DFT results

| formula | space group | system | method | remark | result |
|---|---|---|---|---|---|
| MnP-type MoAs | Pnma | - | DFT (r2SCAN) | - | SC gap 0.19 meV; superconducting gap spread 58 %; λ<sub>L</sub> 79 nm; coherence length ξ 240 nm; electronic specific heat coefficient γ including electron-phonon enhancement 3.7 mJ/(K² mol of formula units); N_↑(E<sub>F</sub>) + N_↓(E<sub>F</sub>) 0.53 per eV per atom |
| UAs<sub>2</sub>O<sub>6</sub> | P-3m1 | - | MACE-MPA-0 (machine-learned potential) | - | lowest ω<sub>opt</sub>(Γ) (< 0 if imaginary) -164.7 1/cm |
| Ca<sub>3</sub>Ti<sub>2</sub>O<sub>7</sub> | I4/mmm | holes | HSE06+SOC | - | maximum PF/τ at room temperature 9.4 ×10¹⁰ W/(m K² s); maximum PF/τ at 600 K 23 ×10¹⁰ W/(m K² s); maximum PF/τ at 900 K 38 ×10¹⁰ W/(m K² s) |
| Ir<sub>4</sub>CuAl<sub>5</sub> | P4/mmm | - | DFT (r2SCAN) | - | zz component of the Cu electric-field-gradient tensor in its principal axis system -1.46 ×10²¹ V/m²; Cu quadrupolar asymmetry parameter η<sub>Q</sub> 0.00; unsigned quadrupole coupling constant (QCC) of Cu 7.78 MHz; Cu NQR frequency ν<sub>NQR</sub> (highest line) 3.89 MHz |
| KMn<sub>2</sub>O<sub>4</sub> | P-1 | - | r2SCAN+U | - | n(K 3p) per atom summed over filled states 5.9; DOS-weighted average of E − E<sub>VBM</sub> over occupied K 3p states -13.33 eV; n(Mn 3d) per atom summed over filled states 4.9; DOS-weighted average of E − E<sub>VBM</sub> over occupied Mn 3d states -4.47 eV; n(O 2p) per atom summed over filled states 5.0; DOS-weighted average of E − E<sub>VBM</sub> over occupied O 2p states -3.86 eV |
| Sn(NH<sub>2</sub>)<sub>2</sub>F<sub>2</sub> | C2/m | - | r2SCAN+SOC | - | E<sub>g</sub> (r2SCAN+SOC) 3.80 eV |
| GeH<sub>3</sub>BCl<sub>5</sub>AsSi | P2<sub>1</sub>/m | under 1 GPa | rVV10 | - | volume per atom 22.0 Å3/atom |
| film of cubic CaSe (100) on cubic GaAs (110) | - | - | r2SCAN+rVV10 | - | ideal work of separation (W<sub>sep</sub>) 0.274 J/m2; shortest film–substrate distance 3.44 Å; interfacial dipole -0.202 eV |
| Dy<sub>2</sub>O<sub>2</sub>(SO<sub>4</sub>) | C2/c | (20-1) slab, top layer 2 O, then O | DFT (r2SCAN) | 4f levels left out | filled surface-state level above E<sub>v</sub> 0.36 eV; E<sub>CBM</sub> − E<sub>SS</sub> (lowest unoccupied surface state) 0.43 eV; mean tensile surface stress (τ<sub>11</sub> + τ<sub>22</sub>)/2 2.6 N/m |
| Ba2Br5 | Ibam | - | DFT (r2SCAN) | without LO-TO splitting | highest phonon wavenumber at q = 0 (without LO–TO splitting) 151 1/cm |
| NaTl<sub>2</sub>PS<sub>4</sub> | I-42m | - | r2SCAN+rVV10 | - | hull distance 30 meV atom⁻¹; E<sub>coh</sub> per atom 3.38 eV/atom; calculated density 4.96 g cm⁻³; heat of formation with spin-orbit effects included -0.627 eV/atom |
| Heusler Ru<sub>2</sub>MnSi | - | - | r2SCAN+SOC | - | orbital magnetic moment of ruthenium with spins along [1 −1 0] -0.005 Bohr magnetons; orbital magnetic moment of manganese with spins along [1 −1 0] 0.027 Bohr magnetons |
| interface of InAs with Cd<sub>x</sub>Mg<sub>1−x</sub>Se (x = 0.25) grown on GaSb(110) | - | - | HSE06+SOC | this method failed a lab check: barrier for electrons | barrier height for electrons going from InAs to Cd<sub>0.25</sub>Mg<sub>0.75</sub>Se 0.916 eV |
| La<sub>2</sub>PdS<sub>3</sub> | C2/c | - | HSE06+SOC | - | Seebeck coefficient S of the undoped material in its most conductive direction at 900 K -280 μV K⁻¹; Seebeck coefficient α without doping (second most conductive axis, T = 900 K) -840 μV K⁻¹; S (undoped, third-best conducting axis, 900 K) -486 μV K⁻¹ |
| Zr<sub>6</sub>CoGa<sub>2</sub> | P-62m | (11-20) slab, top layer Zr, then 2 Zr and, on the other side, top layer 2 Zr, then CoGa<sub>2</sub> | DFT (r2SCAN) | - | avg. surface energy γ<sub>s</sub> 1.68 J/m2; mean tensile surface stress τ (in-plane average) 1.1 N/m |
| V<sub>2</sub>Cr<sub>3</sub> | I4/mmm | - | DFT (r2SCAN) | - | cell parameter a 2.875 Å; length of lattice vector c 14.45 Å; calculated density 7.175 g cm⁻³; average nearest-neighbour interatomic distance 2.466 Å; shortest V–X distance (X in the first shell) 2.489 Å; maximum first-shell bond length around vanadium 2.875 Å |
| P<sub>4</sub>O<sub>7</sub>Se | P-1 | - | r2SCAN+rVV10 | - | electron effective mass m<sub>e</sub>* at 4° from c 0.72 m_0; effective mass of electrons normal to the (100) plane 2.7 m_0; conduction-band effective mass along b 6.4 m_0 |
| LaCuAs | P-6m2 | - | MS-B86bl | - | formation energy per atom -0.97 eV/atom |
| KV<sub>3</sub>Sb<sub>5</sub> | P6/mmm | - | r2SCAN+rVV10 | - | net spin moment μ<sub>S</sub> from a spin-orbit calculation 0.49 μB per formula unit |
| BeZnGe2As4 | I-4 | Tm on Zn's site, in the growth that favours it most | r2SCAN with HSE06 band edges | further charges may be stable | defect formation energy at mid-gap 2.78 eV |
| interface of LaInO<sub>3</sub> with SrZrO<sub>3</sub> grown on LaInO<sub>3</sub>(001) | - | - | a dielectric-dependent hybrid+SOC | - | barrier height for holes going from LaInO<sub>3</sub> to SrZrO<sub>3</sub> 0.645 eV; calculated band gap E<sub>g</sub> of LaInO<sub>3</sub> 4.780 eV; calculated band gap E<sub>g</sub> of SrZrO<sub>3</sub> 5.917 eV |
| Sc<sub>4</sub>Ga<sub>3</sub>Sn | Pmm2 | - | DFT (r2SCAN) | - | formation energy per atom -0.67 eV/atom |
| MgPdF<sub>6</sub> | P-31c | - | DFT (r2SCAN) | - | ratio of bulk to shear moduli (K/G) 1.46; v<sub>l</sub> 4.68 km s⁻¹; transverse sound velocity 2.80 km s⁻¹; average acoustic velocity 3.10 km s⁻¹; θ<sub>D</sub> 406 K; minimal lattice thermal conductivity (k<sub>min</sub>) 1.1 W/m·K |
| Pd<sub>3</sub>S | Cmcm | - | DFT (r2SCAN) | - | temperature coefficient of resistance (TCR) at room temperature 0.36 % per K; resistivity ρ at T = 77 K 5.4 micro-ohm cm; resistivity of a 8 nm nanowire along the most favorable of the three axes at room temperature 36 micro-ohm cm; current-weighted average electron MFP ⟨ℓ⟩ at room temperature 11 nm; Drude relaxation time at room temperature 21 fs; electronic thermal conductivity from the Wiedemann–Franz law at room temperature 24 W/m·K |